orthorhombic AgBaSe$_{3}$Y [Cmcm, no. 63]
functional: r2SCAN+SOC
σ/τ at zero doping and T = 900 K: 0.00029 ×10¹⁸ per Ω m s

MgAgAs-type ErPtSb
functional: r2SCAN+SOC
remark: The undoped crystal's own electrons and holes change the coefficient by 10 μV/K or more up to 10¹⁸ per cm³ at 300 K, up to 10¹⁹ at 600 K and up to 10¹⁹ at 900 K, and the second set's often at heavier doping and lower temperature too. Those values hang on the gap, and on giving electrons and holes the same relaxation time. In the DFT code and without spin-orbit coupling, HSE06 gives these bands a gap of 0.67 eV
σ/τ at zero doping and T = 300 K: 0.074 ×10¹⁸ per Ω m s
σ/τ at zero doping and T = 600 K: 0.42 ×10¹⁸ per Ω m s
σ/τ at zero doping and T = 900 K: 1.3 ×10¹⁸ per Ω m s

monoclinic AlAsIn$_{2}$Se$_{3}$ [Cm, no. 8]
functional: HSE06+SOC
σ/τ at zero doping and T = 900 K: 0.0016 ×10¹⁸ per Ω m s

NbOI3 [C2]
functional: r2SCAN+SOC
remark: The undoped crystal's own electrons and holes change the coefficient by 10 μV/K or more up to 10¹⁹ per cm³ at 900 K, and the second set's often at heavier doping and lower temperature too. Those values hang on the gap, and on giving electrons and holes the same relaxation time. r2SCAN usually makes a gap too narrow. HSE06 gives these bands a gap of 1.42 eV
relaxation-time-normalized electrical conductivity of the undoped crystal along its most conductive axis at 600 K: 0.0046 ×10¹⁸ per Ω m s
relaxation-time-normalized electrical conductivity of the undoped crystal along its most conductive axis at 900 K: 0.14 ×10¹⁸ per Ω m s
second-largest eigenvalue of the σ/τ tensor at zero doping and 600 K: 0.0011 ×10¹⁸ per Ω m s
second-largest eigenvalue of the σ/τ tensor at zero doping and 900 K: 0.027 ×10¹⁸ per Ω m s
intrinsic conductivity per relaxation time σ/τ at 600 K along the least conductive axis: 0.00041 ×10¹⁸ per Ω m s
intrinsic conductivity per relaxation time σ/τ at 900 K along the least conductive axis: 0.013 ×10¹⁸ per Ω m s

monoclinic Sb$_{2}$Te$_{3}$ [C2/m, no. 12]
functional: r2SCAN+SOC
remark: The undoped crystal's own electrons and holes change the coefficient by 10 μV/K or more up to 10¹⁹ per cm³ at 600 K and up to 10²⁰ at 900 K, and the second set's often at heavier doping and lower temperature too. Those values, of which some even have their sign reversed, hang on the gap, and on giving electrons and holes the same relaxation time. r2SCAN usually makes a gap too narrow. HSE06 gives these bands a gap of 0.38 eV
σ/τ at zero doping and T = 300 K: 0.019 ×10¹⁸ per Ω m s
σ/τ at zero doping and T = 600 K: 0.62 ×10¹⁸ per Ω m s
σ/τ at zero doping and T = 900 K: 2.5 ×10¹⁸ per Ω m s

orthorhombic As$_{4}$BaSr$_{2}$ [Fdd2, no. 43]
functional: HSE06+SOC
a-axis electrical conductivity per relaxation time σ/τ of the undoped material at 600 K: 0.00041 ×10¹⁸ per Ω m s
a-axis electrical conductivity per relaxation time σ/τ of the undoped material at 900 K: 0.024 ×10¹⁸ per Ω m s
relaxation-time-normalized electrical conductivity of the undoped crystal parallel to the b axis at 600 K: 7.3e-05 ×10¹⁸ per Ω m s
relaxation-time-normalized electrical conductivity of the undoped crystal parallel to the b axis at 900 K: 0.0049 ×10¹⁸ per Ω m s
intrinsic σ/τ along c at 600 K: 0.00012 ×10¹⁸ per Ω m s
intrinsic σ/τ along c at 900 K: 0.0083 ×10¹⁸ per Ω m s

Ca3InP3 [Pnma]
functional: r2SCAN+SOC
a-axis electrical conductivity per relaxation time σ/τ of the undoped material at 600 K: 8.5e-06 ×10¹⁸ per Ω m s
a-axis electrical conductivity per relaxation time σ/τ of the undoped material at 900 K: 0.0012 ×10¹⁸ per Ω m s
relaxation-time-normalized electrical conductivity of the undoped crystal parallel to the b axis at 600 K: 3.1e-05 ×10¹⁸ per Ω m s
relaxation-time-normalized electrical conductivity of the undoped crystal parallel to the b axis at 900 K: 0.0043 ×10¹⁸ per Ω m s
intrinsic σ/τ along c at 600 K: 5.3e-06 ×10¹⁸ per Ω m s
intrinsic σ/τ along c at 900 K: 0.00064 ×10¹⁸ per Ω m s

orthorhombic Ga$_{2}$InN$_{3}$ [Cmc2$_{1}$, no. 36]
functional: r2SCAN+SOC
a-axis electrical conductivity per relaxation time σ/τ of the undoped material at 900 K: 0.0015 ×10¹⁸ per Ω m s
relaxation-time-normalized electrical conductivity of the undoped crystal parallel to the b axis at 900 K: 0.0015 ×10¹⁸ per Ω m s
intrinsic σ/τ along c at 900 K: 0.0015 ×10¹⁸ per Ω m s

SrCuScTe2S [Cmcm]
functional: r2SCAN+SOC
remark: The undoped crystal's own electrons and holes change the coefficient by 10 μV/K or more up to 10¹⁸ per cm³ at 600 K and up to 10¹⁹ at 900 K, and the second set's often at heavier doping and lower temperature too. Those values hang on the gap, and on giving electrons and holes the same relaxation time. r2SCAN usually makes a gap too narrow. HSE06 gives these bands a gap of 0.90 eV
a-axis electrical conductivity per relaxation time σ/τ of the undoped material at 300 K: 0.00026 ×10¹⁸ per Ω m s
a-axis electrical conductivity per relaxation time σ/τ of the undoped material at 600 K: 0.065 ×10¹⁸ per Ω m s
a-axis electrical conductivity per relaxation time σ/τ of the undoped material at 900 K: 0.55 ×10¹⁸ per Ω m s
relaxation-time-normalized electrical conductivity of the undoped crystal parallel to the b axis at 300 K: 0.00011 ×10¹⁸ per Ω m s
relaxation-time-normalized electrical conductivity of the undoped crystal parallel to the b axis at 600 K: 0.029 ×10¹⁸ per Ω m s
relaxation-time-normalized electrical conductivity of the undoped crystal parallel to the b axis at 900 K: 0.24 ×10¹⁸ per Ω m s

monoclinic BeP$_{2}$ [P2$_{1}$/c, no. 14]
functional: r2SCAN+SOC
σ/τ at zero doping and T = 600 K: 7.1e-05 ×10¹⁸ per Ω m s
σ/τ at zero doping and T = 900 K: 0.0065 ×10¹⁸ per Ω m s

rhombohedral AlGeTe [R-3m, no. 166]
functional: r2SCAN+SOC
remark: The undoped crystal's own electrons and holes change the coefficient by 10 μV/K or more up to 10¹⁸ per cm³ at 900 K, and the second set's often at heavier doping and lower temperature too. Those values hang on the gap, and on giving electrons and holes the same relaxation time. r2SCAN usually makes a gap too narrow. HSE06 gives these bands a gap of 1.19 eV
a-axis electrical conductivity per relaxation time σ/τ of the undoped material at 600 K: 0.0010 ×10¹⁸ per Ω m s
a-axis electrical conductivity per relaxation time σ/τ of the undoped material at 900 K: 0.027 ×10¹⁸ per Ω m s
intrinsic σ/τ along c at 600 K: 0.00064 ×10¹⁸ per Ω m s
intrinsic σ/τ along c at 900 K: 0.025 ×10¹⁸ per Ω m s

monoclinic As$_{4}$Ca$_{3}$Ge$_{2}$ [P2$_{1}$/c, no. 14]
functional: r2SCAN+SOC
remark: The undoped crystal's own electrons and holes change the coefficient by 10 μV/K or more up to 10¹⁸ per cm³ at 900 K, and the second set's often at heavier doping and lower temperature too. Those values hang on the gap, and on giving electrons and holes the same relaxation time. r2SCAN usually makes a gap too narrow. In the DFT code and without spin-orbit coupling, HSE06 gives these bands a gap of 1.22 eV
σ/τ at zero doping and T = 600 K: 0.00094 ×10¹⁸ per Ω m s
σ/τ at zero doping and T = 900 K: 0.030 ×10¹⁸ per Ω m s

rhombohedral BaSrTe$_{2}$ [R-3m, no. 166]
functional: r2SCAN+SOC
σ/τ at zero doping and T = 900 K: 0.00019 ×10¹⁸ per Ω m s

orthorhombic AsBi$_{3}$S$_{6}$ [Cmc2$_{1}$, no. 36]
functional: HSE06+SOC
a-axis electrical conductivity per relaxation time σ/τ of the undoped material at 900 K: 0.0022 ×10¹⁸ per Ω m s
relaxation-time-normalized electrical conductivity of the undoped crystal parallel to the b axis at 900 K: 0.0034 ×10¹⁸ per Ω m s
intrinsic σ/τ along c at 900 K: 0.0038 ×10¹⁸ per Ω m s

orthorhombic Ag$_{2}$GeTe$_{3}$ [Cmc2$_{1}$, no. 36]
functional: HSE06+SOC
intrinsic σ/τ along c at 300 K: 0.00024 ×10¹⁸ per Ω m s
intrinsic σ/τ along c at 600 K: 0.044 ×10¹⁸ per Ω m s
intrinsic σ/τ along c at 900 K: 0.35 ×10¹⁸ per Ω m s

rock-salt LaAs [Fm-3m]
functional: r2SCAN+SOC
remark: The undoped crystal's own electrons and holes change the coefficient by 10 μV/K or more up to 10¹⁹ per cm³ at 300 K, up to 10²⁰ at 600 K and up to 10²⁰ at 900 K, and the second set's often at heavier doping and lower temperature too. Those values, of which some even have their sign reversed, hang on the overlap, and on giving electrons and holes the same relaxation time. r2SCAN can close a real gap. HSE06 gives these bands no gap
σ/τ at zero doping and T = 300 K: 3.5 ×10¹⁸ per Ω m s
σ/τ at zero doping and T = 600 K: 7.2 ×10¹⁸ per Ω m s
σ/τ at zero doping and T = 900 K: 12 ×10¹⁸ per Ω m s